Formula & Space group & Method & Remark & Result \\
\hline
Mn2C & I4/mcm & PBEsol+SOC & another spin order may be lower & total magnetic moment per formula unit 0.58 μB \\
Ba3P4 & Fdd2 & r2SCAN+rVV10 & - & total magnetic moment 0.00 μB/formula unit \\
Ti4IrZn3 & P4/mmm & r2SCAN meta-GGA & - & magnetic moment 0.00 μB per formula unit \\
Nb2CoB2 & P4/mnc & GGA-PBE & another spin order may be lower & total magnetic moment 1.52 μB/formula unit \\
TlHgInTe4 & I-4 & r2SCAN+rVV10 & - & net magnetic moment 0.00 μB per formula unit \\
Mn7FeNO17 & P1 & r2SCAN+U & - & net moment 0.00 μB per formula unit \\
Na6GeAs & P-6m2 & GGA-PBE & - & net magnetic moment per formula unit 0.00 μB \\
AgGaSnSe4 & I-4 & r2SCAN+rVV10 & - & total spin moment per formula unit 0.00 μB \\
AgNi3Cu2 & P-3m1 & HSEsol & doubtful: the cell isn't fully relaxed; another spin order may be lower & net moment 2.73 μB per formula unit \\
K3Mn2O4 & Fddd & PBE+U & another spin order may be lower & total magnetic moment 9.0 μB/formula unit \\
Heusler TaCo2Ga & - & WC & - & magnetic moment 1.99 μB per formula unit \\
MoO3-II & P21/m & vdW-DF-cx & - & net moment per formula unit 0.00 μB \\
FeBrF & C2/m & r2SCAN+rVV10 & - & total spin moment 0.00 μB/formula unit \\
Ca2OsIO6 & C2/m & r2SCAN meta-GGA & - & total magnetic moment per formula unit 0.00 μB \\
Ac6Zn4O13 & Cm & r2SCAN+U & - & total magnetic moment per formula unit 0.00 μB \\
C13H11NNiO6 & P-1 & r2SCAN+rVV10 & - & total spin moment per formula unit 0.00 μB \\